Calculated properties

We ran r2SCAN on AgZn2Al2 (space group R-3m) and found that its colour CIELAB (L*) is 93, its colour CIELAB (a*) is 1, its colour CIELAB (b*) is 0.00 and its colour CIELAB (C*) is 1.
We ran r2SCAN on hexagonal Nb₂BP (space group P6₃/mmc, No. 194) and found that its colour CIELAB (L*) is 74, its colour CIELAB (a*) is 1, its colour CIELAB (b*) is 0.00 and its colour CIELAB (C*) is 1.
We ran r2SCAN on cubic Fe₄ScY (space group F-43m, No. 216) and found that its colour CIELAB (L*) is 81, its colour CIELAB (a*) is 1, its colour CIELAB (b*) is 7 and its colour CIELAB (C*) is 7.
When orthorhombic Mg₄La₃Si₄ (space group Immm, No. 71) is calculated with r2SCAN, the colour CIELAB (L*) is 73, the colour CIELAB (a*) is -2, the colour CIELAB (b*) is -4 and the colour CIELAB (C*) is 5.
We ran r2SCAN+U on orthorhombic TiCr₂BiO₈ (space group Cmmm, No. 65) and found that its colour CIELAB (L*) is 53, its colour CIELAB (a*) is 4, its colour CIELAB (b*) is -1 and its colour CIELAB (C*) is 4.
We ran r2SCAN+rVV10 on SnTe2Se (space group Cmcm) and found that its colour CIELAB (L*) is 78, its colour CIELAB (a*) is -1, its colour CIELAB (b*) is -4 and its colour CIELAB (C*) is 4.
When tetragonal Hf₄GeP (space group P4/mcc, No. 124) is calculated with r2SCAN, the colour CIELAB (L*) is 76, the colour CIELAB (a*) is 1, the colour CIELAB (b*) is 5 and the colour CIELAB (C*) is 5.
When MgCuIn2 (space group Cmcm) is calculated with r2SCAN, the colour CIELAB (L*) is 88, the colour CIELAB (a*) is -1, the colour CIELAB (b*) is -4 and the colour CIELAB (C*) is 4.
When orthorhombic GaPd₃Li (space group Cmcm, No. 63) is calculated with r2SCAN, the colour CIELAB (L*) is 79, the colour CIELAB (a*) is 3, the colour CIELAB (b*) is 4 and the colour CIELAB (C*) is 5.
We ran r2SCAN on LaVON (space group P4/nmm) and found that its colour CIELAB (L*) is 68, its colour CIELAB (a*) is 7, its colour CIELAB (b*) is 10 and its colour CIELAB (C*) is 13.
When tetragonal SnPd₅Mn (space group P4/mmm, No. 123) is calculated with r2SCAN, the colour CIELAB (L*) is 81, the colour CIELAB (a*) is -1, the colour CIELAB (b*) is 0.00 and the colour CIELAB (C*) is 1.
When monoclinic InAu₂Mg (space group Pm, No. 6) is calculated with r2SCAN, the colour CIELAB (L*) is 89, the colour CIELAB (a*) is -2, the colour CIELAB (b*) is 0.00 and the colour CIELAB (C*) is 2.
When CaLaPt2In4 (space group Amm2) is calculated with r2SCAN, the colour CIELAB (L*) is 77, the colour CIELAB (a*) is 1, the colour CIELAB (b*) is -3 and the colour CIELAB (C*) is 3.
When L12 Pb₃Na is calculated with r2SCAN, the colour CIELAB (L*) is 93, the colour CIELAB (a*) is 0.00, the colour CIELAB (b*) is 3 and the colour CIELAB (C*) is 3.
When trigonal Sn₂Mg₂CaBa (space group P-3m1, No. 164) is calculated with r2SCAN, the colour CIELAB (L*) is 76, the colour CIELAB (a*) is 0.00, the colour CIELAB (b*) is 1 and the colour CIELAB (C*) is 1.
We ran r2SCAN on orthorhombic PtPd₂Sr₂ (space group Immm, No. 71) and found that its colour CIELAB (L*) is 72, its colour CIELAB (a*) is -1, its colour CIELAB (b*) is -3 and its colour CIELAB (C*) is 3.
We ran r2SCAN on orthorhombic Cu₂Rh₂LaB (space group Cmm2, No. 35) and found that its colour CIELAB (L*) is 78, its colour CIELAB (a*) is -2, its colour CIELAB (b*) is 4 and its colour CIELAB (C*) is 4.
When Sc3CuGa2 (space group P4/mmm) is calculated with r2SCAN, the colour CIELAB (L*) is 78, the colour CIELAB (a*) is 2, the colour CIELAB (b*) is 1 and the colour CIELAB (C*) is 2.
When Li2Ni12P7 (space group P-6) is calculated with r2SCAN, the colour CIELAB (L*) is 78, the colour CIELAB (a*) is -3, the colour CIELAB (b*) is 8 and the colour CIELAB (C*) is 8.
We ran r2SCAN on monoclinic Au₄PdZr (space group C2/m, No. 12) and found that its colour CIELAB (L*) is 76, its colour CIELAB (a*) is 3, its colour CIELAB (b*) is 1 and its colour CIELAB (C*) is 3.
We ran r2SCAN on monoclinic RhNb₈Ti₂ (space group C2/m, No. 12) and found that its colour CIELAB (L*) is 82, its colour CIELAB (a*) is 2, its colour CIELAB (b*) is 4 and its colour CIELAB (C*) is 4.
When tetragonal Ga₂Zr (space group I4₁/amd, No. 141) is calculated with r2SCAN, the colour CIELAB (L*) is 79, the colour CIELAB (a*) is 0.00, the colour CIELAB (b*) is -1 and the colour CIELAB (C*) is 2.
When In (space group R-3m) is calculated with r2SCAN, the colour CIELAB (L*) is 93, the colour CIELAB (a*) is -5, the colour CIELAB (b*) is 1 and the colour CIELAB (C*) is 5.
When cubic AlRhNiHf (space group F-43m, No. 216) is calculated with r2SCAN, the colour CIELAB (L*) is 68, the colour CIELAB (a*) is 3, the colour CIELAB (b*) is -5 and the colour CIELAB (C*) is 5.
When CaSc2Pd4Ga (space group R-3m) is calculated with r2SCAN, the colour CIELAB (L*) is 71, the colour CIELAB (a*) is -2, the colour CIELAB (b*) is 6 and the colour CIELAB (C*) is 7.
When AgAu6Sn (space group Amm2) is calculated with r2SCAN, the colour CIELAB (L*) is 88, the colour CIELAB (a*) is 1, the colour CIELAB (b*) is 13 and the colour CIELAB (C*) is 13.
When BaTaS3 (space group P63/mmc) is calculated with r2SCAN, the colour CIELAB (L*) is 60, the colour CIELAB (a*) is -6, the colour CIELAB (b*) is -4 and the colour CIELAB (C*) is 7.
We ran r2SCAN on Ni5GeSb (space group P4/mmm) and found that its colour CIELAB (L*) is 82, its colour CIELAB (a*) is 1, its colour CIELAB (b*) is 10 and its colour CIELAB (C*) is 11.
We ran r2SCAN on Ta2ZnAl3 (space group P63/mmc) and found that its colour CIELAB (L*) is 77, its colour CIELAB (a*) is 3, its colour CIELAB (b*) is 0.00 and its colour CIELAB (C*) is 3.
We ran r2SCAN on tetragonal Pt₂CrV (space group P4/mmm, No. 123) and found that its colour CIELAB (L*) is 80, its colour CIELAB (a*) is 0.00, its colour CIELAB (b*) is -4 and its colour CIELAB (C*) is 4.
We ran r2SCAN on SrRu2Al2B (space group P4/mmm) and found that its colour CIELAB (L*) is 66, its colour CIELAB (a*) is 3, its colour CIELAB (b*) is -4 and its colour CIELAB (C*) is 5.
When orthorhombic Sc₂La₂O₅ (space group Imma, No. 74) is calculated with r2SCAN, the colour CIELAB (L*) is 47, the colour CIELAB (a*) is 4, the colour CIELAB (b*) is 5 and the colour CIELAB (C*) is 6.